{"formula": "GdTe2", "sg": "Cmcm", "xc": "DFT (r2SCAN)", "magnetic moment [Bohr magnetons per atom]": 0.00}
{"formula": "LiBO2", "sg": "No. 39", "xc": "r²SCAN+rVV10", "density [g/cm3]": 2.26, "decomposition energy (negative if stable) [meV atom⁻¹]": 88, "cohesive energy Ec [eV atom⁻¹]": 5.92, "observed": "LiBO2 (phase not stated): density 2.18 g/cm³ (298 K, monoclinic)"}
{"formula": "RhPd8B", "sg": "No. 162", "xc": "DFT (r2SCAN)", "ΔEf [eV atom⁻¹]": -0.09}
{"formula": "CsCo2NbSe6", "sg": "No. 5", "xc": "DFT (r2SCAN)", "density [g/cm3]": 4.91, "cohesive energy Ec [eV atom⁻¹]": 3.91}
{"formula": "KCl", "xc": "r²SCAN+rVV10", "density [g/cm3]": 2.04, "cohesive energy Ec [eV atom⁻¹]": 3.41, "observed": "density 1.99 g/cm³ (sylvite, specific gravity), cohesive energy 3.2 eV per atom"}
{"formula": "Zr2CrSi6", "sg": "No. 21", "case": "-3.6% biaxial strain in the (100) plane", "xc": "DFT (PBE)", "density of states N(E) averaged over approximately EF ± 0.2 eV [states/eV per atom]": 0.292, "strain-induced change in total energy [meV atom⁻¹]": 45.52, "mean in-plane stress σ∥ (positive = tensile) [GPa]": -14.46}
{"formula": "Ti3Re3Si2B", "sg": "No. 189", "case": "no spin", "xc": "DFT (r2SCAN)", "density [g/cm3]": 10.61, "cohesive energy Ec [eV atom⁻¹]": 6.58, "electronic DOS g(EF) [per eV per atom]": 0.53}
{"formula": "Hf3Tc3BeGe2", "sg": "P-62m", "xc": "r²SCAN with the coupling to phonons", "Sommerfeld constant γ from r2SCAN [mJ/(mol K²)]": 18.61}
{"formula": "FeF3", "sg": "No. 71", "xc": "r²SCAN+U", "magnetic moment [Bohr magnetons per atom]": 0.00}
{"formula": "zinc-blende ZnO", "case": "-4.5% uniaxial strain along [111], other dimensions held", "xc": "MACE-MPA-0+D3(BJ) (machine-learned potential)", "strain-induced change in total energy [meV atom⁻¹]": 17.47, "σ (uniaxial, tension positive) [GPa]": -9.972}
{"formula": "Ga3As2Sb", "sg": "No. 119", "xc": "DFT-LDA", "volume per atom [A^3/atom]": 23.9}
{"formula": "YAlN2", "sg": "No. 156", "xc": "MACE-MPA-0+D3(BJ) (machine-learned potential)", "lowest zone-center optical phonon frequency (negative if imaginary) [cm⁻¹]": 147.4}
{"formula": "CoFe2O2F4", "sg": "No. 136", "xc": "DFT (r2SCAN)", "volume per atom [A^3/atom]": 11.0}
{"formula": "CuPt", "sg": "No. 123", "case": "at 4.5 GPa", "xc": "DFT (PBE)", "remark": "doubtful", "density of states N(E) averaged over approximately EF ± 0.2 eV [states/eV per atom]": 0.879}
{"formula": "Pb2GeSn", "sg": "No. 156", "xc": "DFT (PBE)", "volume per atom [A^3/atom]": 36.3}
{"formula": "Na2Se2", "sg": "P63/mmc", "xc": "diffusion Monte Carlo on cohesion (with LDA's fixed nodes)", "cohesive energy E_coh from diffusion quantum Monte Carlo [eV atom⁻¹]": 2.86}